DFT results

tetragonal Sr2CoMoO6, substitutional La impurity at the Sr site, 1 in 6 by OFR2 (remark: not the ground state; doubtful: it includes the strain energy of another functional's geometry) -> substitution energy -1.74 eV
AuCu3 [P63/mmc], Ni substituting for Cu, 1 in 18 by PBEsol (remark: doubtful) -> substitution energy 0.09 eV